1. cubic perovskite silver tantalate, keeping the KTaO$_3$ lattice: DFT (LDA) electron band mass 0.32 m0
2. Al1 As2 In5 P4 (space group #1), (010)-plane biaxial strain: +0.5%: DFT-HSE06 electron band mass 0.09 m0
3. VBrCl (space group P3m1): r²SCAN+U+rVV10 electron band mass 4.50 m0
4. strontium nickel tungstate (space group #87): r²SCAN+U electron band mass 3.10 m0
5. NH4PdCl3 (space group P-4m2): DFT-r2SCAN electron band mass 0.55 m0
6. PoTe3Cl4 (space group Cm): DFT (LDA) (remark: doubtful: it relaxed to a cell whose proportions differ from the given one's by over 8%) electron band mass 0.23 m0
7. Cs3InBi2 (space group Ibam): r²SCAN+rVV10 electron band mass 0.15 m0
8. O6 Pb1 Sr1 Te1 (space group #149): mBJ electron band mass 0.66 m0
9. Ba2 Cd1 O3 (space group #139): DFT-HSE06 electron band mass 0.39 m0
10. O8 S2 Sn1 (space group #12), 1 GPa: r²SCAN+rVV10 electron band mass 0.71 m0
11. C$_8$H$_6$CrO$_4$ (space group #2): DFT-r2SCAN (remark: doubtful) electron band mass 8.56 m0
12. KLiBe2F6 (space group C2/c): DFT-r2SCAN electron band mass 0.63 m0
13. Co1 Nb1 O5 Sr1 (space group #15): r²SCAN+U electron band mass 12.00 m0
14. Fr3 H5 Zn1 (space group #140): DFT-r2SCAN electron band mass 0.77 m0
15. Ca2Ge3O8 (space group C2/m): DFT-r2SCAN electron band mass 0.40 m0
16. Cs3 F6 Tb1 (space group #225): DFT-r2SCAN electron band mass 0.49 m0
17. F6 Pd2 Sr1 (space group #12): r²SCAN+rVV10 electron band mass 0.81 m0
18. C$_{18}$H$_{13}$Cl$_2$NO$_2$ (space group #2): r²SCAN+rVV10 electron band mass 8.70 m0
19. Cu1 Li2 Ni1 O4 (space group #15): r²SCAN+U electron band mass 2.80 m0
20. C$_4$H$_{14}$N$_{12}$O$_2$ (space group #14): r²SCAN+rVV10 electron band mass 6.90 m0
21. Am2 Cu1 O14 S2 Te2 (space group #2): DFT-r2SCAN electron band mass 31.00 m0
22. Pm2Cl3 (space group C2/m): r²SCAN+rVV10 electron band mass 1.60 m0
23. La1 O6 Sr2 U1 (space group #14): r²SCAN+U electron band mass 2.30 m0
24. Ga1 In2 N3 (space group #164), keeping the Sc$_2$GaN$_3$ lattice: GLLB-SC electron band mass 0.16 m0